First-principles data

monoclinic Au$_4$MnHf (C2/m, #12) by r²SCAN -> N_5d(E$_F$) of Hf in states/(eV·Hf atom) 0.73, N_3d(E$_F$) of Mn in states/(eV·Mn atom) 0.17, N_5d(E$_F$) of Au in states/(eV·Au atom) 0.051